First-principles data

## Y2AgGa (space group P4/mmm)
MS2 results
volume of the unit cell (Z = 1): 92.13 Å³
volume per atom: 23.03 Å³

## Co2 Mn2 Y1 (space group I4/mmm)
GGA-PBEsol results
remark: doubtful
volume of the unit cell: 145.2 Å³
number of atoms in the cell: 10
volume per atom: 14.52 Å³

## Hf1 Pt2 S6 (space group R-3)
rVV10 results
volume of the unit cell (hexagonal axes): 561.9 Å³
number of atoms in the cell: 27

## B4 In1 N2 P3 (space group R3m)
GFN1-xTB (tight binding) results
volume of the unit cell (hexagonal axes): 353.1 Å³
number of formula units Z: 3

## Al2In4SbPAs4 (space group Cm)
r2SCAN+rVV10 results
volume of the unit cell (24 atoms): 641.2 Å³

## Al1 Mg2 (space group C2/c)
r²SCAN results
volume of the unit cell: 239.8 Å³
number of formula units Z: 4

## zinc germanium nitride (space group P-6m2)
PBE+D3 results
volume of the unit cell (Z = 1): 53.81 Å³
volume per atom: 13.45 Å³

## As4 In6 P1 Sb1 (space group Cm)
GFN1-xTB (tight binding) results
volume of the unit cell (24 atoms): 689.0 Å³

## Ge1 Ir1 (space group P2_13)
PET-OMAD-S (machine-learned potential) results
volume of the unit cell (8 atoms): 114.7 Å³
volume per atom: 14.33 Å³

## Ba2Pd2SiGe5 (space group Amm2)
r²SCAN results
volume of the unit cell: 428.9 Å³
number of atoms in the cell: 20

## C3 Si5 (space group P3m1)
GGA-PBE results
volume of the unit cell: 95.52 Å³
number of formula units Z: 1

## Ba4Y3LuO10 (space group Cm)
GGA-PBEsol results
volume of the unit cell: 645.9 Å³
number of formula units Z: 2